Simulation summary

Cu1 P3 Si2(110) surface (Cc, No. 9), a half-occupied layer of Cu termination above P and, on the other side, a half-occupied layer of Cu termination above P and Cu by r²SCAN => mean surface energy 1.13 J/m², mean tensile surface stress averaged over directions 1.4 N/m
Ca1 I2 (P-3m1, No. 164) by r2SCAN+rVV10 => volume 40.2 Å³ per atom
Rb2CaCl2I2 (I4/mmm), +1% biaxial strain in the (001) plane by GGA-PBEsol => lowest optical phonon at the zone centre (negative if imaginary) 30.24 cm⁻¹, mean electronic relative permittivity 3.007, long-wavelength refractive index (mean over directions) 1.734, birefringence (extraordinary less ordinary index) 0.043
Cd5TeS4 (I-4m2), neutral Cd vacancy, site 4e at 0 0 0.19, Cd-rich by r2SCAN+rVV10 => formation energy 2.68 eV
Al2 Ga2 N3 Sb1 (Cmm2, No. 35) by r²SCAN (remark: without LO-TO splitting) => highest zone-center phonon 552 cm⁻¹
hexagonal MgB₂(10-11) deposited on rhombohedral BaTiF₆(11-20) by r2SCAN+rVV10 (remark: this method failed a lab check: work of separation) => work of separation 0.62 J/m²
tetragonal AgIn₅Se₈(001) deposited on tetragonal Cu₂CdGeSe₄(001) by r2SCAN+rVV10 => work of separation 0.665 J/m², shortest distance across 2.42 Å, interface dipole -0.323 eV
N1 Na1 O1 (P2₁/c, No. 14), sulfur atom occupying an oxygen lattice site (SO), Wyckoff 4e, x = 0.03, y = 0.15, z = 0.86, equilibrated with the competing phases the compound would decompose into by r2SCAN with HSE06 band edges (remark: further charges may be stable) => formation energy with Fermi level at valence band top (charge 0) 6.58 eV
RbEuS2 (R-3m) by r2SCAN+rVV10 => magnetisation 0.61 T, spin polarisation at Fermi level 100 %
Co1 H3 Lu1(100) surface (Cmcm, No. 63), thickness t = 5.3 Å by PBEsol+DMFT => calculated band gap 0.00 eV
Al7 La2 (C2/m, No. 12) by r²SCAN => formation energy -0.38 eV per atom
W₀.₁₀₃Mo₀.₈₉₇S₂ (R3m, No. 160), substitutionally disordered alloy by r2SCAN+rVV10 => mixing energy -0.6 meV/atom, interaction parameter -0.020 eV per shared site, density 5.19 g/cm³, volume above Vegard's law 0.1 %